DFT results

According to r2SCAN+U+rVV10, orthorhombic Cs2CrCl4 (dicesium chromium tetrachloride) (space group Cmce) has a magnetic moment of 4.00 μB/formula unit. At the DFT-PBEsol level, orthorhombic V3CrAl5 (space group Imm2) (remark: another spin order may be lower) shows a magnetic moment of 0.81 μB/formula unit. At the DFT (r2SCAN) level, rhombohedral MgZr3Ir4 (space group R-3m) shows a magnetic moment of 1.16 μB/formula unit. According to DFT-PBEsol, tetragonal TiReFeRh (space group P4mm) (remark: another spin order may be lower) has a magnetic moment of 1.48 μB/formula unit.